DFT results

Calculations on orthorhombic C3H7CoNO7 (P2_12_12_1, No. 19) with r²SCAN+U+rVV10 yield a distance to the convex hull of 222 meV per atom and a calculated density of 2.01 g/cc.
Calculations on monoclinic CdSn5Te6 (C2/m, No. 12) (biaxially strained by +1% in the (001) plane) with MACE-MPA-0 (machine-learned potential) yield an average volume per atom of 32.4 Å³/atom.
Calculations on tetragonal WRu3Ga2 (P4/mmm, No. 123) with r²SCAN yield a shear modulus G of 93.9 GPa, an E-modulus of 250 GPa, a transverse contraction ratio of 0.33, a calculated density of 12.4 g/cc, a bulk modulus (K) of 247 GPa and a universal elastic anisotropy (A_U) of 0.61.
Calculations on hexagonal CsMnI3 (P6_3/mmc, No. 194) with r²SCAN+U+rVV10 yield a mean Bader effective charge Q_B of Cs of 0.85 e, a mean Bader effective charge Q_B of Mn of 1.21 e and a mean Bader effective charge Q_B of I of -0.69 e.
With r²SCAN+U, we obtain for a trigonal Ba3NiTa2O9(10-11) slab (P-3m1, No. 164) (terminated by a half layer of NiO2, with BaO beneath) a surface energy γ̄ (mean of top and bottom surfaces) of 1.25 J m⁻², an occupied surface-state energy relative to the VBM of 0.25 eV, a surface LUMO depth below the bulk conduction band minimum of 1.32 eV and a half the trace of the mean surface stress tensor (tensile positive) of -0.5 N/m.
Calculations on rhombohedral K2MnNb6Cl18 (R-3, No. 148) (T = 300 K) with r²SCAN+U yield a phonon thermal conductivity (κ_ph) of 0.62 W/m·K, an isotope-pure lattice thermal conductivity (LTC) of 0.63 W/m·K, a lattice thermal conductivity at a grain size of 100 nm of 0.53 W/m·K, a phonon thermal diffusivity of 0.37 mm²/s, a heat capacity at constant volume (C_v) of 1.66 MJ/(m³ K) and an anharmonic phonon line width in % of frequency (heat-capacity-weighted average) of 5.2.
Calculations on monoclinic Sr2LaSbO6 (P2_1/c, No. 14) with r²SCAN yield a magnitude of e²qQ/h at the La site of 20.2 MHz, a highest pure quadrupole resonance frequency of lanthanum of 4.16 MHz, an electric field gradient V_zz at Sb of 1.28 ×10²¹ V/m², an antimony electric field gradient (EFG) asymmetry parameter of 0.91, a magnitude of e²qQ/h at the Sb site of 16.8 MHz and a highest pure quadrupole resonance frequency of antimony of 4.50 MHz.
Calculations on tetragonal Sr2ScSbO6 (I4/m, No. 87) (biaxially strained by +1.6% in the (110) plane) with GGA-PBEsol yield a strain energy of 6.686 meV per atom and a mean in-plane stress (negative in compression) of 5.032 GPa.
With LDA, we obtain for triclinic C10H6F6N2O2 (P-1, No. 2) (4 GPa) a calculated bandgap of 2.58 eV.
Calculations on tetragonal YPaGe2O8 (I-4m2, No. 119) with r²SCAN+SOC yield a magnitude of the valence-band spin splitting of 0.00 meV and a conduction-band spin splitting of 42 meV.
Calculations on substitutional manganese on the indium site (Mn(In)) in amorphous indium-oxygen (40 at.% In and 60 at.% O) (site-averaged) with HSE06 (remark: this method failed its lab check; a learned potential made the glass; often metastable) yield a (0/-1) acceptor level above the valence band of 2.71 eV and a (0/-1) acceptor level below the conduction band of -0.59 eV.
Calculations on the Pb-ended PbTiO3(100) (tetragonal perovskite type)/Pb(111) interface with r²SCAN+rVV10 with HSE06 band edges yield an n-type barrier height of 1.37 eV.